DFT results

r²SCAN+rVV10 run on Ta2N(0001) with a NdCd(111) overlayer finished: work of separation = 2.88 J/m², shortest distance across = 2.90 Å, contact potential = -1.03 eV
r²SCAN with HSE06 band edges run on Ca2HfZrO6 in P21/c, Li on Ca's site finished: transition level above valence band (0/-1) = 0.97 eV, transition level below conduction band (0/-1) = 4.88 eV
r²SCAN run on orthorhombic InBF4 in Pmn2_1, #31 finished: powder d = 0.80 pm/V, largest d with pump and harmonic polarised alike = 1.13 pm/V, Miller ratio = 0.313 pm/V
r²SCAN run on triclinic CuRuF6 in P-1, #2, calculated at 600 K finished: lattice thermal conductivity within one 100 nm grain (a) = 2.6 W/(m K), lattice thermal conductivity within one 100 nm grain (b) = 1.9 W/(m K), lattice thermal conductivity within one 100 nm grain (c) = 3.5 W/(m K)
r²SCAN run on tetragonal Pd2US4 in I4_1/a, #88 finished: energy above hull = 7 meV/atom, cohesive energy = 4.68 eV/atom, density = 7.02 g/cm³, formation energy with spin-orbit coupling = -1.037 eV/atom
r²SCAN+rVV10 run on orthorhombic C10H6OS2 in P2_12_12_1, #19 finished: calculated band gap = 2.60 eV
r²SCAN with HSE06 band edges run on RhSn/diamond(111) interface (remark: this method failed its lab check) finished: electron barrier = 4.08 eV, hole barrier = 1.21 eV
r²SCAN run on monoclinic AgSc(SO4)2 in C2/m, #12 finished: elastic constant (C11) = 77.3 GPa, elastic constant (C12) = 44.3 GPa, elastic constant (C13) = 25.1 GPa, elastic constant (C22) = 141 GPa, elastic constant (C23) = 39.2 GPa, elastic constant (C33) = 47.6 GPa
MACE-MPA-0 (machine-learned potential) run on Ba4SiGeTe4Se4 in Pm finished: energy of formation = -1.21 eV/atom
r²SCAN run on trigonal CaZn2N2 in P-3m1, #164 finished: isochoric specific heat at 298 K = 0.522 J/(g K)
PBEsol run on tetragonal AgCu2Pt in I-4m2, #119 finished: density of states within about 0.2 eV of the Fermi level = 0.351 states/eV per atom, shear modulus (Hill average) = 36.08 GPa, Young's modulus (Hill average) = 101.4 GPa, elastic constant C11 = 194.5 GPa, elastic constant C12 = 179.1 GPa, elastic constant C13 = 160.1 GPa
r²SCAN run on HfPdAu4 in C2/m finished: elastic constant (C11) = 243 GPa, elastic constant (C12) = 135 GPa, elastic constant (C13) = 139 GPa, elastic constant (C22) = 239 GPa, elastic constant (C23) = 120 GPa, elastic constant (C33) = 267 GPa
r²SCAN and r²SCAN+rVV10 run on orthorhombic Ba2CaBi2 in Cmc2_1, #36 finished: refractive indices for light polarised (along a) = 2.939, refractive indices for light polarised (along b) = 2.874, refractive indices for light polarised (along c) = 2.916
r²SCAN run on (100)-oriented tetragonal SrRh2Sn2 surface in I4/mmm, #139, t_film = 4.4 Å finished: mean distance to the nearest neighbour = 2.717 Å, distance between the film's outermost nuclei = 3.015 Å, shortest distance between two atoms = 2.609 Å
r²SCAN+rVV10 run on tetragonal Ba7AgSb2O2 in I4/mmm, #139 finished: electrons per atom (filled shells, Sb 5p) = 4.8, band centre from the Fermi level (filled shells, Sb 5p) = -2.21 eV, electrons per atom (filled shells, O 2p) = 5.3, band centre from the Fermi level (filled shells, O 2p) = -4.08 eV
HSE06 run on Tb0.5Bi1.5S3 in Pnma, #62, chemically disordered alloy (remark: 4f levels left out) finished: calculated band gap = 2.15 eV
r²SCAN run on PuNiC2 in Amm2 finished: sizes of spin moments (with spin-orbit coupling, Pu) = 4.44 μB
r²SCAN run on monoclinic UNp2TaN4 in P2/m, #10 finished: net moment = 0.75 μB/atom
SevenNet-l3i5+D3(BJ) (machine-learned potential) run on tetragonal AgCd2InS4 in I-42m, #121, external pressure of 3 GPa finished: lowest optical phonon at the zone centre (negative if imaginary) = 27.94 cm⁻¹
r²SCAN run on Nb3PdAg in I4mm finished: volume = 17.2 Å³/atom
r²SCAN with spin–orbit coupling run on CdBeTe2 in Cm finished: undoped conductivity over relaxation time (900 K) = 3.5e-05 ×10¹⁸ per Ω m s
r²SCAN run on La2CuZnO6 in R-3 finished: width of hyperbolic range = 0.00 eV, mean interband ε2 from 800 to 2500 nm = 8.5
PBEsol run on rhombohedral NiGeO3 in R3c, #161 (remark: not the ground state) finished: lowest optical phonon at the zone centre (negative if imaginary) = 187.2 cm⁻¹
r²SCAN run on tetragonal WPd6Au in P4/mmm, #123 finished: permittivity at 633 nm (ε1) = -11, permittivity at 633 nm (ε2) = 40